Computed values

HSE06 hybrid DFT gives CdZn5S5Se (space group P3m1) a theoretical direct band gap of 2.365 eV and a mh* (harmonic average over directions) of 0.474 m0.
QSGW gives ZnAl2GeN4 (space group Pm) (on the lattice of ZnAl2SnN4) a theoretical direct band gap of 3.557 eV.
HSE06 hybrid DFT predicts that RbAgC2 (space group P4/mmm) has a theoretical direct band gap of 3.796 eV.
GW (G0W0@PBEsol) gives the gallium aluminum arsenide GaAl2As3 (space group P3m1) (+1.6% (11-20) biaxial strain) a theoretical direct band gap of 1.613 eV.
HSE06 hybrid DFT gives the beryllium copper gallium sulfide BeCuGaS3 (space group Cm) a theoretical direct band gap of 2.603 eV.
r2SCAN meta-GGA gives GaInSTe2 (space group Cc) (-1% (001) biaxial strain) a theoretical direct band gap of 1.725 eV.
GW (G0W0@PBEsol) predicts that ordered Ta1.5Nb0.5O5 (space group P1) has a theoretical direct band gap of 4.584 eV.